Calculated properties

Crystal; Space group; Functional; Result
Ce₄MgCo₆Ge₆; Im-3m; DFT-r2SCAN; "volume of the unit cell (Z = 2) 592.3 Å³; volume per atom 17.42 Å³"
As₂O₅; C2/c; DFT-PBEsol; "volume of the unit cell 321.8 Å³; number of atoms in the cell 28"
Ba3Y2MoO9; P-3m1; DFT-r2SCAN; "volume of the unit cell 232.3 Å³; number of formula units Z 1"
Pt₂PdGa; Fmmm; DFT-r2SCAN; unit-cell volume (32 atoms) 476.0 Å³